Co₄Fe₃V₂ (No. 12) by r²SCAN -> density of states at the Fermi level 0.76 per eV per atom
Ga₇Ag₂LaCa₂ (No. 166) by r²SCAN -> volumetric mass density 6.391 g cm⁻³, average nearest-neighbor distance ⟨dNN⟩ 2.831 angstrom, a-axis lattice constant 5.596 angstrom, length of lattice vector c 26.53 angstrom, first-shell ⟨d⟩ at the Ga site 2.777 angstrom
tetragonal BaO₂(110)/hexagonal BN(0001) interface by r²SCAN+rVV10 with HSE06 band edges -> VBO (film − the substrate) 1.97 eV, CBO (film − the substrate) 0.31 eV
LiHC₂O₂ (No. 2), mobile electrons by r²SCAN with spin–orbit coupling -> Seebeck coefficient (1e+18 cm⁻³ doping, 300 K) -719 μV K⁻¹, Seebeck coefficient (1e+19 cm⁻³ doping, 300 K) -521 μV K⁻¹, Seebeck coefficient (1e+20 cm⁻³ doping, 300 K) -325 μV K⁻¹, Seebeck coefficient (1e+21 cm⁻³ doping, 300 K) -142 μV K⁻¹
melt-quenched amorphous Mo₀.₅₂Ta₀.₂₆Ti₀.₂₂ by r²SCAN (remark: a learned potential made the glass; some cells are partly ordered) -> KG electrical resistivity at 300 K 130 micro-ohm cm
RhK₂RbCl₆ (No. 59) by r²SCAN+rVV10 -> magnitude of the K quadrupole coupling constant 1.61 MHz, highest NQR transition frequency for K 0.874 MHz, principal EFG component Vzz at the Rh site 0.49 ×10²¹ V/m², ηQ(Rh) 0.64
Hg₄MgS₃Te₂ (No. 160) by r²SCAN -> min. optical phonon freq. at Γ (imag. as negative) 15.74 cm-1
CsBe₄B₃O₉ (No. 62) by r²SCAN with spin–orbit coupling -> Eg (r2SCAN+SOC) 6.07 eV
I-43d Bi4Si3O12(110) on Fm-3m PbSe(110) by r²SCAN+rVV10 with HSE06 band edges -> VBO (film − the substrate) -2.56 eV
Mg2Ni(SeO3)2Cl2 (C2/m) by r²SCAN+U -> formation energy from the elements -1.63 eV atom⁻¹
Fe₉LaSi₄ (No. 140) by r²SCAN -> average Bader charge of La 1.54 e, average Bader charge of Fe 0.03 e, average Bader charge of Si -0.44 e
HgMg₃Te₄ (No. 215), (100) surface, outermost layer half a plane of Mg, subsurface 2 Te by r²SCAN+rVV10 -> offset of occupied surface levels above the VB edge 0.51 eV, directionally averaged tensile surface stress -0.1 N/m
Nb₄BaO₆ (No. 123), isolated Ni impurity by r²SCAN (remark: it replaces Nb; with a chemical potential of -0.21 eV for the replaced atom) -> solution energy referenced to the solute's elemental chemical potential 2.10 eV
Rb3Nb2AsSe11 (Cc), on the r2SCAN+rVV10 structure by r²SCAN with spin-orbit coupling -> calculated band-gap energy 1.42 eV
Ti4NiSi (P4/mcc) by r²SCAN -> position of the reflectivity dip 510 nm, reflectance at the local minimum of the reflection spectrum 48 %
Ba₄Sb₂O₉ (No. 176) by r²SCAN -> bulk modulus 80 GPa
Ra₂CmRuO₆ (No. 225) by r²SCAN -> net magnetic moment 4 μB per formula unit, saturation magnetic polarisation Js 0.30 T
rhombohedral Bi(011̄2)/cubic NbRuSb(110) interface by r²SCAN+rVV10 (remark: this method failed a lab check: work of separation) -> interface separation energy 1.55 J/m2
C15H11IO4 (P-1) by r²SCAN+rVV10 -> distance to the convex hull 268 meV/atom, cohesive energy (E_coh) 5.16 eV atom⁻¹, volumetric mass density 1.93 g cm⁻³, formation energy with SOC -0.183 eV atom⁻¹
MoGaF₆ (No. 148), (101̄4) surface, outermost layer F, subsurface F and GaMoF₂ by r²SCAN+U -> vertical relaxation of surface fluorine (negative towards the centre of the slab) 0.07 angstrom
VNb₂Si₂ (No. 127) by r²SCAN -> calculated band-gap energy 0.00 eV
rock-salt InAs (Fm-3m), (110) surface, 12.0 Å film by PBEsol -> work function 4.71 eV; vs expt.: InAs (F-43m): work function 4.9 eV (single crystal, (110) face, cleaved facet)
Ruddlesden-Popper Al₂La₂SrO₇ by r²SCAN -> volumetric mass density 6.09 g cm⁻³, decomposition energy ΔEd (compound minus competing phases) 8 meV/atom, cohesive energy (E_coh) 6.57 eV atom⁻¹
TaNb₂MoC₄ (No. 25) by PBEsol -> min. optical phonon freq. at Γ (imag. as negative) 96.58 cm-1